{"formula": "tantalum tungsten silicide (Ta₄WSi₃)", "sg": "I4/mcm", "xc": "r²SCAN, harmonic, at constant volume", "harmonic heat capacity CV at 298 K (r2SCAN) [J/(mol K)]": 176.8}
{"formula": "Sc₄SbTe₃", "sg": "I4/mmm", "xc": "r²SCAN+rVV10, harmonic, at constant volume", "harmonic heat capacity CV at 298 K (r2SCAN) [J/(mol K)]": 191.2}